Simulation summary

mBEEF gives TiSnO4 in I-4m2 a volume of the unit cell (12 atoms) of 152.1 Å³.

PBEsol predicts that monoclinic ZrWSn2S8 in C2/m has a unit cell volume of 546.4 Å³ and a number of formula units Z of 2.

r²SCAN+rVV10 gives monoclinic Ga2RuOS2 in P21/c a unit cell volume of 407.0 Å³ and a number of atoms in the cell of 24.

HSE06 predicts that tetragonal Ni2AuAl in P4/mmm has a unit-cell volume of 50.93 Å³ and a number of atoms in the cell of 4.

HSE06 gives V3Pt5 in P4/mmm a unit cell volume of 113.1 Å³, a number of formula units Z of 1 and a volume per atom of 14.14 Å³.

PBEsol gives orthorhombic In3AlAs2Bi2 in Fmm2 a volume of the unit cell of 1000 Å³ and a number of formula units Z of 4.

PBE+U gives orthorhombic GdNiTl4 in Cmcm a unit-cell volume of 592.3 Å³ and a number of formula units Z of 4.

optB88-vdW predicts that Zr3Sn in Pm-3m has a conventional cell volume of 88.77 Å³, a number of formula units Z of 1 and a volume per atom of 22.19 Å³.

r2SCAN predicts that orthorhombic CaGa in Cmcm has a cell volume of 205.8 Å³ and a number of formula units Z of 4.

LDA predicts that tetragonal ScAsS in P4/nmm has a unit cell volume of 104.3 Å³ and a number of formula units Z of 2.

PBEsol gives tetragonal Ba2Ga7Sn in P-4m2 a unit cell volume of 231.5 Å³ and a number of atoms in the cell of 10.

PET-OMAD-S (machine-learned potential) gives orthorhombic WPt2Ge3 in Pmc21 a unit-cell volume of 188.5 Å³, a number of atoms in the cell of 12 and a volume per atom of 15.71 Å³.

rVV10 predicts that delta-GaSe in P63mc has a conventional cell volume (16 atoms) of 411.1 Å³.

r²SCAN+U predicts that rhombohedral Mg2HfTiO6 in R3 has a unit-cell volume (hexagonal axes) of 322.8 Å³, a number of formula units Z of 3 and a volume per atom of 10.76 Å³.

r2SCAN predicts that tetragonal Nb4Ir5In in P4/mmm has a cell volume (Z = 1) of 160.4 Å³ and a volume per atom of 16.04 Å³.

r2SCAN gives Cu3Ni3Sn2 in Fmmm a volume of the unit cell (32 atoms) of 422.2 Å³.

PBEsol gives PdCoSn2 in Pnnm a unit cell volume (Z = 2) of 145.3 Å³.

r2SCAN predicts that trigonal NpAm2O6 in P-3m1 has a unit cell volume (9 atoms) of 117.5 Å³.

PET-OMAD-S (machine-learned potential) gives monoclinic YIn2BiSeS3 in Pm a unit-cell volume (8 atoms) of 205.3 Å³.

r2SCAN predicts that Mg2Hg2BeZn3S8 in Pm has a cell volume V of 337.9 Å³ and a number of formula units Z of 1.

PBEsol gives cubic Mg2GeS4 in Fd-3m a unit cell volume of 1084 Å³ and a number of formula units Z of 8.

r2SCAN gives monoclinic Ti6C5 in C2/m a conventional cell volume (Z = 2) of 244.3 Å³.

r²SCAN+rVV10 gives Na3Ni5O10Br2 in P1 a unit-cell volume of 285.2 Å³ and a number of atoms in the cell of 20.

r²SCAN-L predicts that cubic MgLa3Mn in Pm-3m has a cell volume V (Z = 1) of 152.2 Å³.